First-principles data

With r²SCAN, we obtain for LaPd2InGa2 (P-3m1) an electrons per atom (filled shells, La 5d) of 2.0, a band centre from the Fermi level (filled shells, La 5d) of -2.02 eV, an electrons per atom (filled shells, La 4f) of 0.1, a band centre from the Fermi level (filled shells, La 4f) of -1.50 eV, an electrons per atom (filled shells, Pd 4d) of 9.3 and a band centre from the Fermi level (filled shells, Pd 4d) of -3.35 eV. Calculations on SrTaO₃ (Pnma, No. 62) with r²SCAN (remark: metallic, and in good metals electrons carry most of the heat) yield a bulk over shear modulus of 2.43, a longitudinal sound speed of 5.91 km/s, a transverse sound speed of 3.05 km/s, a mean sound speed of 3.42 km/s, a Debye temperature of 432 K and a minimum lattice thermal conductivity of 1.2 W/(m K). With r²SCAN, we obtain for Th₅Pb₄ (P6₃/mcm, No. 193) (remark: metallic, and in good metals electrons carry most of the heat) a bulk over shear modulus of 1.83, a longitudinal sound speed of 3.33 km/s, a transverse sound speed of 1.87 km/s, a mean sound speed of 2.08 km/s, a Debye temperature of 198 K and a minimum lattice thermal conductivity of 0.40 W/(m K). With r²SCAN, we obtain for orthorhombic CoSe2 (Pnnm) a shear modulus of 52 GPa and a Young's modulus of 133 GPa.